Computed values

Compound  Symmetry  Theory  Result
BaV2(P2O7)2  P-1  r2SCAN+U  cell volume V 285.8 Å³; number of atoms in the cell 21
calcium superoxide  C2  r²SCAN  volume of the unit cell (10 atoms) 150.1 Å³
magnesium ruthenium molybdenum oxide (Mg17RuMo6O36)  P1  HSE06  unit-cell volume (60 atoms) 625.8 Å³; volume per atom 10.43 Å³
Cd3Cl16Ge5  Cm  r2SCAN+rVV10  conventional cell volume 1314 Å³; number of atoms in the cell 48
Hg5S4Te2Zn  P3m1  r²SCAN  unit cell volume (12 atoms) 336.5 Å³
CsGaAsH  P3m1  HSE06  unit-cell volume (Z = 1) 99.12 Å³
BiSb5Tl6  P-4m2  r²SCAN  unit cell volume (Z = 1) 457.8 Å³
Ba2FNiO3  P4/nmm  PET-OMat-S (machine-learned potential)  unit cell volume 226.2 Å³; number of atoms in the cell 14; volume per atom 16.16 Å³